First-principles data

Zn₅TeSe₄ in I-4
functional: r²SCAN+rVV10
cell volume: 469.8 Å³
number of formula units Z: 2
volume per atom: 23.49 Å³